DFT results

* orthorhombic barium manganese nitride BaMnN3 (Pbcm): DFT (r2SCAN) unit cell volume 314.6 Å³, number of atoms in the cell 20, volume per atom 15.73 Å³
* tetragonal iron aluminum silicide Fe6AlSi (P4/mmm): r2SCAN-L unit cell volume (Z = 1) 93.25 Å³, volume per atom 11.66 Å³
* trigonal silver titanium tin sulfide Ag4TiSnS6 (P3): r2SCAN+rVV10 volume of the unit cell 244.9 Å³, number of formula units Z 1
* orthorhombic Ti4CoNi3 intermetallic (Amm2): DFT-PBEsol unit-cell volume (Z = 2) 208.6 Å³
* tetragonal Pd5Au3 intermetallic (I4/mmm): SevenNet-l3i5 (machine-learned potential) unit cell volume 262.1 Å³, number of atoms in the cell 16, volume per atom 16.38 Å³
* rhombohedral sodium copper selenide NaCu3Se2 (R-3m): DFT-PBEsol unit cell volume (hexagonal axes) 316.9 Å³, number of atoms in the cell 18
* trigonal PtCu5Co4 intermetallic (P3m1): EAM (force field) unit cell volume (10 atoms) 117.7 Å³
* 3R β-CuCNS (R3m): SCAN cell volume V (hexagonal axes, Z = 3) 201.8 Å³
* orthorhombic disodium sulfide (Na2S) (Pnma): DFT (r2SCAN) cell volume (Z = 4) 253.4 Å³, volume per atom 21.12 Å³
* trigonal titanium disulphide (TiS2) (P-3m1): optB88-vdW volume of the conventional unit cell 57.63 Å³, number of formula units Z 1
* MnAuGa (P-62m): DFT (r2SCAN) conventional cell volume (9 atoms) 149.2 Å³, volume per atom 16.58 Å³
* orthorhombic barium manganese oxide Ba2MnO4 (Pnma): DFT (r2SCAN) cell volume 463.7 Å³, number of atoms in the cell 28